| Compound | Symmetry | Theory | Result |
|---|---|---|---|
| Ag2SnBi | #57 | r²SCAN+rVV10 | conventional cell volume (Z = 4) 382.9 Å³ |
| Zn4TeSSe2 | Pm | WC | conventional cell volume 182.3 Å³; number of formula units Z 1; volume per atom 22.79 Å³ |
| SrAl2O4 | #40 | r²SCAN | conventional cell volume (28 atoms) 386.4 Å³ |
| Cu2MoO5 | #2 | r²SCAN+U | conventional cell volume 391.4 Å³; number of formula units Z 4; volume per atom 12.23 Å³ |